Calculated properties

When CuRhAl12 (R-3) is calculated with r²SCAN, the unit-cell volume (hexagonal axes, Z = 3) is 634.8 Å³.
When cubic KLaHf$_{2}$O$_{6}$ (Fm$\bar{3}$m, no. 225) is calculated with r²SCAN, the cell volume V (Z = 4) is 549.8 Å³ and the volume per atom is 13.75 Å³.
When SnGe2Si7 (P1) is calculated with MACE-MPA-0 (machine-learned potential), the cell volume is 223.0 Å³, the number of atoms in the cell is 10 and the volume per atom is 22.30 Å³.
When trigonal In$_{2}$GaP$_{2}$As (P3m1, no. 156) is calculated with PBEsol, the conventional cell volume (Z = 1) is 147.0 Å³ and the volume per atom is 24.50 Å³.
When monoclinic SrZn$_{2}$Bi$_{2}$ (C2/m, no. 12) is calculated with HSE06, the conventional cell volume is 294.8 Å³ and the number of formula units Z is 2.
When monoclinic C$_{9}$H$_{10}$N$_{2}$ (P2$_{1}$, no. 4) is calculated with HSE06+D3, the cell volume V is 385.2 Å³ and the number of formula units Z is 2.
We ran r²SCAN on tetragonal SrCaSn$_{2}$ (P4/mmm, no. 123) and found that its cell volume (4 atoms) is 119.7 Å³.
We ran r2SCAN+rVV10 on rhombohedral Pd$_{20}$Sb$_{7}$ (R$\bar{3}$, no. 148) and found that its conventional cell volume (hexagonal axes, 81 atoms) is 1324 Å³ and its volume per atom is 16.35 Å³.
When LiAg2Ge (Fm-3m) is calculated with PBEsol, the volume of the conventional unit cell is 249.9 Å³ and the number of atoms in the cell is 16.
When NiPdF4 (P4/mmm) is calculated with r2SCAN+U, the unit cell volume (Z = 1) is 75.78 Å³.
We ran SevenNet-l3i5 (machine-learned potential) on cubic calcium difluoride (Fm$\bar{3}$m, no. 225) and found that its unit cell volume is 167.4 Å³ and its number of atoms in the cell is 12.
We ran r²SCAN on La4CuCd3 (P4/mmm) and found that its cell volume V (Z = 1) is 229.1 Å³.
We ran HSE06 on La2SnTe (C2/c) and found that its cell volume is 1119 Å³ and its number of formula units Z is 8.
We ran HSE06 on rhombohedral La$_{2}$MgNiO$_{6}$ (R$\bar{3}$, no. 148) and found that its unit cell volume (hexagonal axes, Z = 3) is 339.0 Å³.
We ran PBEsol on tetragonal Ti$_{3}$Mo$_{2}$Pt (P4/mmm, no. 123) and found that its volume of the conventional unit cell (6 atoms) is 91.72 Å³.
We ran PBEsol on tetragonal ScCrIr$_{6}$ (P4/mmm, no. 123) and found that its unit cell volume is 112.9 Å³ and its number of atoms in the cell is 8.